Calculated properties

With r²SCAN+rVV10, we obtain for AuF₂ in Immm (300 K) a frequency below which heat is carried (50%) of 56 cm-1 and a frequency below which heat is carried (90%) of 139 cm-1.
With r2SCAN, we obtain for Zn₂P₂S₇ in C2 (600 K) a frequency below which heat is carried (50%) of 38 cm-1 and a frequency below which heat is carried (90%) of 66 cm-1.
With r²SCAN+rVV10, we obtain for AgCdAlTe3 in Cm (at 300 K) a frequency below which heat is carried (50%) of 21 cm-1 and a frequency below which heat is carried (90%) of 79 cm-1.
Calculations on SrSc2Si3O10 in P21/m (at 300 K) with r2SCAN yield a frequency below which heat is carried (50%) of 69 cm-1 and a frequency below which heat is carried (90%) of 233 cm-1.
Calculations on TlPt₂Se₃ in P3̄m1 (300 K) with r2SCAN yield a frequency below which heat is carried (50%) of 27 cm-1 and a frequency below which heat is carried (90%) of 142 cm-1.
Calculations on YSc(BO₃)₂ in R3̄ (600 K) with r2SCAN yield a frequency below which heat is carried (50%) of 84 cm-1 and a frequency below which heat is carried (90%) of 252 cm-1.
Calculations on CuNiGaF₆ in P3̄1c (300 K) with r²SCAN+U yield a frequency below which heat is carried (50%) of 55 cm-1 and a frequency below which heat is carried (90%) of 240 cm-1.
With r2SCAN, we obtain for Na2PtTeO6 in P-31c (at 600 K) a frequency below which heat is carried (50%) of 80 cm-1 and a frequency below which heat is carried (90%) of 145 cm-1.
Calculations on Y₂O₂(SO₄) in C2/c (600 K) with r2SCAN yield a frequency below which heat is carried (50%) of 93 cm-1 and a frequency below which heat is carried (90%) of 469 cm-1.
With r²SCAN+rVV10, we obtain for SbAs₂P in Pm (600 K) a frequency below which heat is carried (50%) of 60 cm-1 and a frequency below which heat is carried (90%) of 95 cm-1.
With r2SCAN, we obtain for Ti₆Ge₅ in Ibam (600 K) a frequency below which heat is carried (50%) of 77 cm-1 and a frequency below which heat is carried (90%) of 203 cm-1.
Calculations on Mn₂PdO₆ in P3̄1m (300 K) with r²SCAN+U+rVV10 yield a frequency below which heat is carried (50%) of 114 cm-1 and a frequency below which heat is carried (90%) of 267 cm-1.
Calculations on Rb₂NaP in P6₃/mmc (300 K) with r²SCAN+rVV10 yield a frequency below which heat is carried (50%) of 40 cm-1 and a frequency below which heat is carried (90%) of 142 cm-1.
Calculations on Sr₃GeO₅ in P4/ncc (300 K) with r2SCAN yield a frequency below which heat is carried (50%) of 53 cm-1 and a frequency below which heat is carried (90%) of 149 cm-1.
With r2SCAN, we obtain for AgCrTeO₆ in Cc (600 K) a frequency below which heat is carried (50%) of 62 cm-1 and a frequency below which heat is carried (90%) of 177 cm-1.
With r2SCAN, we obtain for LiNdTiO₄ in P4/nmm (600 K) a frequency below which heat is carried (50%) of 82 cm-1 and a frequency below which heat is carried (90%) of 417 cm-1.
With r2SCAN, we obtain for ordered Ga₀.₂Al₀.₈P in Imm2 (300 K) a frequency below which heat is carried (50%) of 74 cm-1 and a frequency below which heat is carried (90%) of 183 cm-1.
Calculations on CuMnTe4O10 in P42/nbc (at 300 K) with r²SCAN+U yield a frequency below which heat is carried (50%) of 39 cm-1 and a frequency below which heat is carried (90%) of 176 cm-1.
With r2SCAN, we obtain for Zn₂SnSiN₄ in Pmn2₁ (300 K) a frequency below which heat is carried (50%) of 69 cm-1 and a frequency below which heat is carried (90%) of 112 cm-1.
With r2SCAN, we obtain for HgBeSe₂ in Pna2₁ (300 K) a frequency below which heat is carried (50%) of 23 cm-1 and a frequency below which heat is carried (90%) of 113 cm-1.
With r2SCAN, we obtain for Te₂O₅ in P2₁ (600 K) a frequency below which heat is carried (50%) of 53 cm-1 and a frequency below which heat is carried (90%) of 168 cm-1.
With r²SCAN+rVV10, we obtain for Sr4SbNTe in Cmcm (at 600 K) a frequency below which heat is carried (50%) of 38 cm-1 and a frequency below which heat is carried (90%) of 255 cm-1.
With r2SCAN, we obtain for δ-Ni₂Al₃ (600 K) a frequency below which heat is carried (50%) of 101 cm-1 and a frequency below which heat is carried (90%) of 200 cm-1.
Calculations on BaYCuTe₂Se in Cmcm (300 K) with r²SCAN+rVV10 yield a frequency below which heat is carried (50%) of 38 cm-1 and a frequency below which heat is carried (90%) of 103 cm-1.
Calculations on TbAgTe2 in P-421m (at 300 K) with r²SCAN+rVV10 yield a frequency below which heat is carried (50%) of 23 cm-1 and a frequency below which heat is carried (90%) of 83 cm-1.
With r2SCAN, we obtain for CaAgVO₄ in Pnma (300 K) a frequency below which heat is carried (50%) of 68 cm-1 and a frequency below which heat is carried (90%) of 251 cm-1.
With r2SCAN, we obtain for orthorhombic SrZrO₃ in Pnma (300 K) a frequency below which heat is carried (50%) of 72 cm-1 and a frequency below which heat is carried (90%) of 290 cm-1.
Calculations on ZnInAlTeSe₃ in P1 (300 K) with r²SCAN+rVV10 yield a frequency below which heat is carried (50%) of 34 cm-1 and a frequency below which heat is carried (90%) of 70 cm-1.
With r2SCAN, we obtain for AgMgZnF₆ in C2/c (300 K) a frequency below which heat is carried (50%) of 56 cm-1 and a frequency below which heat is carried (90%) of 154 cm-1.
Calculations on Sr₂MnTiO₆ in Fm3̄m (300 K) with r²SCAN+U yield a frequency below which heat is carried (50%) of 138 cm-1 and a frequency below which heat is carried (90%) of 360 cm-1.
Calculations on BaTeF in C2/m (at 300 K) with r²SCAN+rVV10 yield a frequency below which heat is carried (50%) of 41 cm-1 and a frequency below which heat is carried (90%) of 91 cm-1.
Calculations on ordered Mg₀.₇₅Cd₀.₂₅Te in P4̄m2 (300 K) with r²SCAN+rVV10 yield a frequency below which heat is carried (50%) of 26 cm-1 and a frequency below which heat is carried (90%) of 67 cm-1.